Simulation summary

C$_{11}$H$_{17}$Br$_{2}$InN$_{4}$OS in P$\bar{1}$, No. 2 by r2SCAN with spin–orbit coupling → spin-orbit-induced spin splitting in the valence band 0.00 meV, valence-band spin-splitting coefficient α 0.00 eV Å, conduction-electron spin splitting 0.00 meV, spin-splitting coefficient α for conduction electrons 0.00 eV Å
AgZn$_{3}$Ga$_{3}$ in P6$_{3}$/m, No. 176 by r2SCAN → volume per atom 16.4 Å^3/atom
ScNi$_{2}$RhB in P4/mmm, No. 123 by r2SCAN (remark: metallic, and in good metals electrons carry most of the heat) → K/G 5.03, longitudinal speed of sound 5.64 km/s, shear sound velocity 2.24 km/s, Debye sound velocity v$_{D}$ 2.53 km/s, characteristic Debye temperature Θ 326 K, κ$_{min}$ 1.1 W/(m K)
BaZnGe3 in I4mm by r2SCAN → computed bandgap energy 0.00 eV
K$_{2}$UPuSe$_{4}$ in P2/m, No. 10 by r2SCAN+rVV10 → largest local spin moment inside an integration sphere 4.95 μ_B
MgRhCu2 in P4/mmm by r2SCAN → V$_{zz}$(Mg) 1.33 ×10²¹ V/m², magnesium electric field gradient (EFG) asymmetry parameter 0.00, absolute value of the nuclear quadrupole coupling constant of magnesium 6.42 MHz, highest Mg NQR frequency 1.93 MHz, V$_{zz}$(Rh) -3.78 ×10²¹ V/m², rhodium electric field gradient (EFG) asymmetry parameter 0.00
MgNiRhGa in F$\bar{4}$3m, No. 216 by r2SCAN → unscreened Drude ħω_p 5.29 eV, lowest plasmon energy 16.49 eV, −ε$_{1}$/ε$_{2}$ at 633 nm 0.13, solar-weighted absorptance of an optically thick sample 41 %, luminous transmittance of a 10 nm thick film 31 %, average interband ε₂ between 800 and 2500 nm 24
LaCu$_{2}$In$_{2}$ in C2/m, No. 12 by r2SCAN → avg. Bader vol. (La) 24.0 Å^3, avg. Bader vol. (Cu) 17.0 Å^3, avg. Bader vol. (In) 25.1 Å^3
monolayer HfNI stacked on monolayer W$_{0.25}$Mo$_{0.75}$S$_{2}$ by r2SCAN+rVV10 with HSE06 band edges → conduction band offset of HfNI with respect to W0.25Mo0.75S2 0.204 eV
Mg$_{2}$PdF$_{8}$ in C2/m, No. 12 by r2SCAN → single-axis rms displacement u$_{rms}$ (Mg, 0 K) 0.052 Å, single-axis rms displacement u$_{rms}$ (Pd, 0 K) 0.033 Å, single-axis rms displacement u$_{rms}$ (F, 0 K) 0.061 Å
Z-phase TaCrN in P4/nmm by r2SCAN+rVV10 → computed bandgap energy 0.00 eV
CaPt2Cu3 in P6/mmm by r2SCAN → CIELAB lightness 78, a* (CIELAB colour) 2, b* 8, C* value in CIELAB color space 8
La$_{20}$Cu$_{9}$O$_{40}$ in P$\bar{1}$, No. 2 by r2SCAN → electron effective mass m* 5.20 m_0
magnesium telluride in P4$_{2}$/mnm, No. 136, absolute temperature 300 K by r2SCAN+rVV10 → median phonon MFP for thermal transport 32 nm, median heat-carrier speed 1.6 km/s, κ-weighted median phonon relaxation time 17 ps
rubidium triiodide in Pnma, No. 62, self-trapped electron polaron by r2SCAN+rVV10 → polaron self-trapping energy 0.95 eV, energy level below the conduction band minimum 1.78 eV, energy cost of the lattice distortion 0.83 eV, hopping activation energy E$_{a}$ 0.37 eV
Li$_{2}$CeSnS$_{4}$ in P2/m, No. 10 by r2SCAN → Ce magnetic moment 0.78 μ_B